Calculated properties

According to r²SCAN, Hf2BN (space group Fd-3m, No. 227) has a cell volume of 816.0 Å³, a number of atoms in the cell of 64 and a volume per atom of 12.75 Å³.

According to HSE03, SrAu2InSn (space group Imm2, No. 44) has a cell volume of 253.6 Å³ and a number of formula units Z of 2.

According to PBE+D3(BJ), BiNbC2 (space group P3m1, No. 156) has a cell volume of 135.7 Å³ and a number of atoms in the cell of 8.

According to HSE, MgZn5S2Se4 (space group Cm, No. 8) has a cell volume (Z = 2) of 540.7 Å³ and a volume per atom of 22.53 Å³.

According to GGA-PBE, SrCaTi2O6 (space group P4/mmm, No. 123) has a cell volume of 120.0 Å³ and a number of formula units Z of 1.

According to PBEsol+D3(BJ), Ag2ZnSnS4 (space group I-4) has a cell volume of 352.3 Å³, a number of formula units Z of 2 and a volume per atom of 22.02 Å³.

According to r²SCAN, SrPbHgWO6 (space group R3) has a cell volume (hexagonal axes) of 442.8 Å³ and a number of formula units Z of 3.

According to PET-OMAD-S (machine-learned potential), tausonite (SrTiO3) has a cell volume of 58.85 Å³ and a number of formula units Z of 1.

According to r²SCAN, SrSc8As4Se6 (space group P2/m, No. 10) has a cell volume of 435.9 Å³, a number of atoms in the cell of 19 and a volume per atom of 22.94 Å³.

At the SevenNet-0+D3(BJ) (machine-learned potential) level, CuBO2 (space group I-42d, No. 122) shows a cell volume of 131.0 Å³, a number of formula units Z of 4 and a volume per atom of 8.190 Å³.

At the r²SCAN level, LiBePO4 (space group Pna21, No. 33) shows a cell volume (28 atoms) of 271.3 Å³.

At the r2SCAN+rVV10 level, NaTlS3 (space group P-1, No. 2) shows a cell volume of 242.0 Å³, a number of formula units Z of 2 and a volume per atom of 24.20 Å³.

According to r²SCAN, MgB4 (space group Pnma) has a cell volume of 177.6 Å³, a number of atoms in the cell of 20 and a volume per atom of 8.880 Å³.

At the r²SCAN level, HfZr5C5 (space group C2/m, No. 12) shows a cell volume (Z = 2) of 311.5 Å³.

At the vdW-DF3-opt1 level, Ti4AgAl5 (space group P4/mmm) shows a cell volume (Z = 1) of 159.8 Å³.

According to LDA, Co2NbSi2 (space group I4/mmm, No. 139) has a cell volume (10 atoms) of 122.6 Å³.

According to LDA, AuSe (space group C2/m, No. 12) (remark: doubtful: it relaxed to a cell whose proportions differ from the given one's by over 8%) has a cell volume (8 atoms) of 168.3 Å³.

At the HSE level, Mg2Zn5O7 (space group Cc, No. 9) shows a cell volume (56 atoms) of 666.4 Å³.

At the GGA-PBEsol level, Cu shows a cell volume of 45.04 Å³ and a number of atoms in the cell of 4.

At the GGA-PBEsol level, CdAs2 (space group Pna21, No. 33) shows a cell volume of 324.3 Å³, a number of formula units Z of 4 and a volume per atom of 27.03 Å³.

At the r²SCAN level, Cu2B2SeS3 (space group P2221, No. 17) shows a cell volume (16 atoms) of 235.7 Å³.

According to r²SCAN, Na2CaMn2GeV2O12 (space group I41/acd, No. 142) has a cell volume of 1859 Å³ and a number of atoms in the cell of 160.

According to PET-OMat-S (machine-learned potential), Pt2Ni3 (space group I4/mmm, No. 139) has a cell volume (10 atoms) of 128.2 Å³ and a volume per atom of 12.82 Å³.

According to r²SCAN, Ta2SiC3 (space group P-3m1, No. 164) has a cell volume of 139.7 Å³, a number of formula units Z of 2 and a volume per atom of 11.64 Å³.